Computed values

r²SCAN+DMFT at 600 K with a fixed double counting predicts that Ti2C (Fd-3m) has a magnetic-ion character at the poorer band edge in DMFT, set to 0 if gapless or if a wide band determines the gap of 0.00 % and an electronic heat capacity coefficient by DMFT of 3.03 mJ/(mol K²).
r²SCAN+DMFT at 600 K with a fixed double counting predicts that LuNiC2 (Amm2) has a magnetic-ion character at the poorer band edge in DMFT, set to 0 if gapless or if a wide band determines the gap of 0.00 % and an electronic heat capacity coefficient by DMFT of 2.28 mJ/(mol K²).
PBEsol+DMFT at 600 K with a fixed double counting predicts that cubic SnCo₆La₁₂ (Im-3, no. 204) (double counting: fixed, bands: pbesol, kelvin: 600) has a magnetic-ion character at the poorer band edge in DMFT, set to 0 if gapless or if a wide band determines the gap of 0.00 % and an electronic heat capacity coefficient by DMFT of 25 mJ/(mol K²).
PBEsol+DMFT at 600 K with a fixed double counting gives tetragonal Ni₂VMg₂Li (I4₁/amd, no. 141) (double counting: fixed, bands: pbesol, kelvin: 600) a magnetic-ion character at the poorer band edge in DMFT, set to 0 if gapless or if a wide band determines the gap of 0.00 % and an electronic heat capacity coefficient by DMFT of 16.8 mJ/(mol K²).
r²SCAN+DMFT at 600 K with a fixed double counting gives LaNiAs2 (I-4m2) a magnetic-ion character at the poorer band edge in DMFT, set to 0 if gapless or if a wide band determines the gap of 0.00 % and an electronic heat capacity coefficient by DMFT of 4.04 mJ/(mol K²).
r²SCAN+DMFT at 600 K with a fixed double counting predicts that orthorhombic Co₅Ge (Cmmm, no. 65) has a magnetic-ion character at the poorer band edge in DMFT, set to 0 if gapless or if a wide band determines the gap of 0.00 % and an electronic heat capacity coefficient by DMFT of 53.4 mJ/(mol K²).
r²SCAN+DMFT at 600 K with a fixed double counting gives hexagonal Mn₆ZrSi₆ (P6/mmm, no. 191) a magnetic-ion character at the poorer band edge in DMFT, set to 0 if gapless or if a wide band determines the gap of 0.00 % and an electronic heat capacity coefficient by DMFT of 110 mJ/(mol K²).
PBEsol+DMFT at 600 K with a fixed double counting predicts that tetragonal CuTi₂Sb₃ (P-4m2, no. 115) has a magnetic-ion character at the poorer band edge in DMFT, set to 0 if gapless or if a wide band determines the gap of 0.00 % and an electronic heat capacity coefficient by DMFT of 15.6 mJ/(mol K²).
PBEsol+DMFT at 600 K with a fixed double counting predicts that trigonal Ga₂TaTi₃N₂ (P3m1, no. 156) has a magnetic-ion character at the poorer band edge in DMFT, set to 0 if gapless or if a wide band determines the gap of 0.00 % and an electronic heat capacity coefficient by DMFT of 9.28 mJ/(mol K²).
r²SCAN+DMFT at 600 K with a fixed double counting predicts that monoclinic Ga₂CoMg (P2₁/c, no. 14) has a magnetic-ion character at the poorer band edge in DMFT, set to 0 if gapless or if a wide band determines the gap of 0.00 % and an electronic heat capacity coefficient by DMFT of 1.664 mJ/(mol K²).
PBEsol+DMFT at 600 K with a fixed double counting gives Mn2NiSi3 (P212121) (double counting: fixed, bands: pbesol, kelvin: 600) a magnetic-ion character at the poorer band edge in DMFT, set to 0 if gapless or if a wide band determines the gap of 0.00 % and an electronic heat capacity coefficient by DMFT of 24 mJ/(mol K²).
PBEsol+DMFT at 600 K with a fixed double counting predicts that hexagonal Co2Ge (P63/mmc) (double counting: fixed, bands: pbesol, kelvin: 600) has a magnetic-ion character at the poorer band edge in DMFT, set to 0 if gapless or if a wide band determines the gap of 0.00 % and an electronic heat capacity coefficient by DMFT of 15.3 mJ/(mol K²).
PBEsol+DMFT at 600 K with a fixed double counting predicts that Hf3V2C2 (I4/mmm) (double counting: fixed, bands: pbesol, kelvin: 600) has a magnetic-ion character at the poorer band edge in DMFT, set to 0 if gapless or if a wide band determines the gap of 0.00 % and an electronic heat capacity coefficient by DMFT of 31.5 mJ/(mol K²).
r²SCAN+DMFT at 600 K with a fixed double counting gives Ti3(CN2)4 (P63/mmc) (double counting: fixed, bands: r2scan, kelvin: 600) a magnetic-ion character at the poorer band edge in DMFT, set to 0 if gapless or if a wide band determines the gap of 0.00 % and an electronic heat capacity coefficient by DMFT of 27 mJ/(mol K²).
PBEsol+DMFT at 600 K with a fixed double counting gives hexagonal Ti₂Hf (P6/mmm, no. 191) (double counting: fixed, bands: pbesol, kelvin: 600) a magnetic-ion character at the poorer band edge in DMFT, set to 0 if gapless or if a wide band determines the gap of 0.00 % and an electronic heat capacity coefficient by DMFT of 7.5 mJ/(mol K²).
r²SCAN+DMFT at 600 K with a fixed double counting gives V2AlN (P63/mmc) a magnetic-ion character at the poorer band edge in DMFT, set to 0 if gapless or if a wide band determines the gap of 0.00 % and an electronic heat capacity coefficient by DMFT of 6.36 mJ/(mol K²).
r²SCAN+DMFT at 600 K with a fixed double counting gives Ti2TcCo (Fm-3m) a magnetic-ion character at the poorer band edge in DMFT, set to 0 if gapless or if a wide band determines the gap of 0.00 % and an electronic heat capacity coefficient by DMFT of 4.96 mJ/(mol K²).
PBEsol+DMFT at 600 K with a fixed double counting gives monoclinic Mo₂Zr₂C₃ (C2/m, no. 12) a magnetic-ion character at the poorer band edge in DMFT, set to 0 if gapless or if a wide band determines the gap of 0.00 % and an electronic heat capacity coefficient by DMFT of 8.638 mJ/(mol K²).
r²SCAN+DMFT at 600 K with a fixed double counting gives orthorhombic Ti₄SiC₂ (Cmcm, no. 63) a magnetic-ion character at the poorer band edge in DMFT, set to 0 if gapless or if a wide band determines the gap of 0.00 % and an electronic heat capacity coefficient by DMFT of 7.28 mJ/(mol K²).
r²SCAN+DMFT at 600 K with a fixed double counting gives NbV5Au2 (P-4m2) (double counting: fixed, bands: r2scan, kelvin: 600) a magnetic-ion character at the poorer band edge in DMFT, set to 0 if gapless or if a wide band determines the gap of 0.00 % and an electronic heat capacity coefficient by DMFT of 60.8 mJ/(mol K²).
PBEsol+DMFT at 600 K with a fixed double counting predicts that TiGeSi (Fdd2) (double counting: fixed, bands: pbesol, kelvin: 600) has a magnetic-ion character at the poorer band edge in DMFT, set to 0 if gapless or if a wide band determines the gap of 0.00 % and an electronic heat capacity coefficient by DMFT of 3.09 mJ/(mol K²).
PBEsol+DMFT at 600 K with a fixed double counting gives Ti2Zn2In (Cmmm) a magnetic-ion character at the poorer band edge in DMFT, set to 0 if gapless or if a wide band determines the gap of 0.00 % and an electronic heat capacity coefficient by DMFT of 11.10 mJ/(mol K²).
r²SCAN+DMFT at 600 K with a fixed double counting predicts that tetragonal TaHf₄ScGe₄ (P4/m, no. 83) has a magnetic-ion character at the poorer band edge in DMFT, set to 0 if gapless or if a wide band determines the gap of 0.00 % and an electronic heat capacity coefficient by DMFT of 17.92 mJ/(mol K²).
PBEsol+DMFT at 600 K with a fixed double counting gives Sc12Co6Sb (Im-3) a magnetic-ion character at the poorer band edge in DMFT, set to 0 if gapless or if a wide band determines the gap of 0.00 % and an electronic heat capacity coefficient by DMFT of 35.0 mJ/(mol K²).
PBEsol+DMFT at 600 K with a fixed double counting gives HfTa3C2 (P-3m1) a magnetic-ion character at the poorer band edge in DMFT, set to 0 if gapless or if a wide band determines the gap of 0.00 % and an electronic heat capacity coefficient by DMFT of 5.76 mJ/(mol K²).
PBEsol+DMFT at 600 K with a fixed double counting gives orthorhombic SnVNbTi (Pmmm, no. 47) (double counting: fixed, bands: pbesol, kelvin: 600) a magnetic-ion character at the poorer band edge in DMFT, set to 0 if gapless or if a wide band determines the gap of 0.00 % and an electronic heat capacity coefficient by DMFT of 30.4 mJ/(mol K²).
r²SCAN+DMFT at 600 K with a fixed double counting predicts that trigonal AlCo₂Si₂ (P3m1, no. 156) (double counting: fixed, bands: r2scan, kelvin: 600) has a magnetic-ion character at the poorer band edge in DMFT, set to 0 if gapless or if a wide band determines the gap of 0.00 % and an electronic heat capacity coefficient by DMFT of 3.5 mJ/(mol K²).
r²SCAN+DMFT at 600 K with a fixed double counting gives orthorhombic SnInFe (Fddd, no. 70) a magnetic-ion character at the poorer band edge in DMFT, set to 0 if gapless or if a wide band determines the gap of 0.00 % and an electronic heat capacity coefficient by DMFT of 56.1 mJ/(mol K²).
r²SCAN+DMFT at 600 K gives orthorhombic Ti₃O₅ (Cmcm, no. 63) (double counting: following, bands: r2scan, kelvin: 600) a magnetic-ion character at the poorer band edge in DMFT, set to 0 if gapless or if a wide band determines the gap of 0.00 % and an electronic heat capacity coefficient by DMFT of 44.8 mJ/(mol K²).
PBEsol+DMFT at 600 K with a fixed double counting gives monoclinic Ni₃Sr₄C₅ (C2/m, no. 12) a magnetic-ion character at the poorer band edge in DMFT, set to 0 if gapless or if a wide band determines the gap of 0.00 % and an electronic heat capacity coefficient by DMFT of 7.8 mJ/(mol K²).
PBEsol+DMFT at 600 K with a fixed double counting predicts that orthorhombic SnTi₄ (Imma, no. 74) has a magnetic-ion character at the poorer band edge in DMFT, set to 0 if gapless or if a wide band determines the gap of 0.00 % and an electronic heat capacity coefficient by DMFT of 24.65 mJ/(mol K²).
PBEsol+DMFT at 600 K with a fixed double counting predicts that orthorhombic AlVTa (Imma, no. 74) has a magnetic-ion character at the poorer band edge in DMFT, set to 0 if gapless or if a wide band determines the gap of 0.00 % and an electronic heat capacity coefficient by DMFT of 6.54 mJ/(mol K²).